crystal; space group; method; remark; computed band gap [eV]
KPrTe4; P4/nbm; HSE06; 4f levels left out; 0.79